{"formula": "melt-quenched amorphous BCNH (atomic ratio B:C:N:H = 30:15:14:41, 1.856 g/cc)", "xc": "DFT-r2SCAN", "remark": "a learned potential made the glass", "static dielectric constant ε_0": 5.86}
{"formula": "melt-quenched amorphous Hf0.46La0.39Ta0.15O1.88", "xc": "DFT-r2SCAN", "remark": "a learned potential made the glass", "static dielectric constant ε_0": 22.887}
{"formula": "melt-quenched amorphous Hf0.39Al0.26Ba0.21Y0.14O1.59", "xc": "DFT-r2SCAN", "remark": "a learned potential made the glass", "static dielectric constant ε_0": 15.656}
{"formula": "melt-quenched amorphous Ta0.39Nb0.31Hf0.18Ge0.12O2.35", "xc": "DFT-r2SCAN", "remark": "a learned potential made the glass", "static dielectric constant ε_0": 16.653}
{"formula": "amorphous La64Nb36 oxide", "xc": "DFT-r2SCAN", "remark": "a learned potential made the glass", "static dielectric constant ε_0": 24.3}
{"formula": "amorphous Al72Si28 oxynitride with 40% N", "xc": "DFT-r2SCAN", "remark": "a learned potential made the glass", "static dielectric constant ε_0": 8.324}
{"formula": "melt-quenched amorphous Ta0.72Mg0.28O2.08", "xc": "DFT-r2SCAN", "remark": "a learned potential made the glass", "static dielectric constant ε_0": 17.433}
{"formula": "melt-quenched amorphous In0.81Ge0.1Mg0.09Ox", "xc": "DFT-r2SCAN", "remark": "a learned potential made the glass", "static dielectric constant ε_0": 15.070}
{"formula": "melt-quenched amorphous Hf0.59Ge0.22Ta0.19O2.1", "xc": "DFT-r2SCAN", "remark": "a learned potential made the glass", "static dielectric constant ε_0": 16.160}
{"formula": "melt-quenched amorphous silicon zirconium calcium oxynitride (Si0.73Zr0.14Ca0.13O1.68N0.126)", "xc": "DFT-r2SCAN", "remark": "a learned potential made the glass", "static dielectric constant ε_0": 6.77}
{"formula": "melt-quenched amorphous Ta0.44Ti0.39Ge0.17O2.22", "xc": "DFT-r2SCAN", "remark": "a learned potential made the glass", "static dielectric constant ε_0": 17.785}
{"formula": "melt-quenched amorphous Zr0.28Hf0.27La0.23Ti0.22O1.89", "xc": "DFT-r2SCAN", "remark": "a learned potential made the glass", "static dielectric constant ε_0": 23.0}